{"compound": "FeMn4In5", "space_group": "P4/mmm", "method": "SevenNet-l3i5 (machine-learned potential)", "remark": "doubtful: it relaxed to a cell whose proportions differ from the given one's by over 8%", "ΔEf [eV atom⁻¹]": 0.23}
{"compound": "UO2", "space_group": "Fm-3m", "method": "vdW-DF2", "ΔEf [eV atom⁻¹]": -3.85, "measured": "formation enthalpy = -1083.7 kJ/mol (cubic, 298 K)"}
{"compound": "MgAgAs-type PrPtBi", "method": "r2SCAN+rVV10", "ΔEf [eV atom⁻¹]": -1.12}
{"compound": "SrTaNO2", "space_group": "Ima2, no. 46", "method": "optB88-vdW", "remark": "doubtful: it includes the strain energy of another functional's geometry", "ΔEf [eV atom⁻¹]": -2.86}
{"compound": "C4H5ON2Br", "space_group": "P-1, no. 2", "method": "r2SCAN+rVV10", "ΔEf [eV atom⁻¹]": -0.10}
{"compound": "Zr8ON2", "space_group": "C2/m, no. 12", "method": "DFT (r2SCAN)", "ΔEf [eV atom⁻¹]": -1.30}
{"compound": "Cd3PuO6", "space_group": "R-3, no. 148", "method": "DFT (r2SCAN)", "ΔEf [eV atom⁻¹]": -1.81}
{"compound": "KBaB5O9", "space_group": "P2_1/c, no. 14", "method": "r2SCAN+D3", "ΔEf [eV atom⁻¹]": -2.76}